DFT results

| formula | symmetry | case | theory | result |
|---|---|---|---|---|
| SrCu3Ge (strontium copper germanide) | P4/nmm | - | r2SCAN | density of electronic states at ε_F 0.49 per eV per atom |
| Ba2Zr6BCl17 | I4/m | - | r2SCAN+rVV10 | volumetric mass density 3.70 g/cm³; energy above the convex hull of competing phases -24 meV/atom; cohesive energy 4.97 eV atom⁻¹ |
| C12H8Br2MnN4 | Pnnm | - | r2SCAN+rVV10 | V/N 13.2 A^3/atom |
| YMg3Rh4 intermetallic | P4/mmm | - | r2SCAN | Y-site V_zz 0.32 ×10²¹ V/m²; Y quadrupolar asymmetry parameter η_Q 0.00; Rh-site V_zz -3.08 ×10²¹ V/m²; Rh quadrupolar asymmetry parameter η_Q 0.58 |
| CdI2-type TiCl2 | P-3m1 | (11-22) surface, ending in half a plane of Cl over Ti, 2 Cl and Ti | r2SCAN+U+rVV10 | surface relaxation Δz of the outer Cl atoms (relative to the slab center, outward positive) 0.03 Å |
| Y2NiCu intermetallic | P2_1/m | - | r2SCAN | Drude plasma energy ħΩ_p 3.78 eV; Fermi velocity v_F (rms) 4.35 ×10⁵ m/s; ρ_0λ product 16.0 ×10⁻¹⁶ Ω m²; min. plasma freq. 2.93 eV; maximum plasma frequency 4.44 eV; ρλ product along the best axis 11.9 ×10⁻¹⁶ Ω m² |
| Zr6AlAs2 | P-62m | (10-10) surface, 6.3 Å film | HISS | average DOS within approximately ±0.2 eV of the Fermi level 0.794 states/eV per atom |
| K2GdF5 (potassium gadolinium fluoride) | Pnma | - | r2SCAN | V/N 16.3 A^3/atom |
| NiGe | Pmmn | - | PBEsol | frequency of the lowest Γ-point optical mode (negative values denote imaginary frequencies) 124.0 cm^-1 |
| Mg2ZnCd2O5 (magnesium zinc cadmium oxide) | Imm2 | - | r2SCAN+rVV10 | theoretical minimum direct energy gap 1.105 eV |
| antifluorite K2Se | - | - | HSE06 | theoretical E_g (direct) 3.20 eV; theoretical energy gap including spin-orbit interaction 2.97 eV |
| Rb2CuBr3Cl | Amm2 | on the lattice of Rb2AgBr3Cl | MACE-MPA-0 (machine-learned potential) | frequency of the lowest Γ-point optical mode (negative values denote imaginary frequencies) 39.26 cm^-1 |
| Cu6Zn3Sn3Se4S8 | Cm | - | r2SCAN | formation enthalpy -0.54 eV atom⁻¹ |
| RbZnNpTe3 (rubidium zinc neptunium telluride) | Cmcm | - | r2SCAN+rVV10 shifted to the HSE06 gap | a-axis refractive index at 589 nm 2.43; b-axis refractive index at 589 nm 2.61; c-axis refractive index at 589 nm 2.96 |
| GdGa intermetallic | Cmcm | (110) face, Gd-terminated, with Ga beneath | r2SCAN | surface relaxation Δz of the outer Gd atoms (relative to the slab center, outward positive) -0.32 Å |
| GaP (gallium phosphide) | P-6m2 | - | HSE06 | average DOS within approximately ±0.2 eV of the Fermi level 0.298 states/eV per atom; mean Fermi velocity ⟨v_F⟩ 13.10 10⁵ m/s |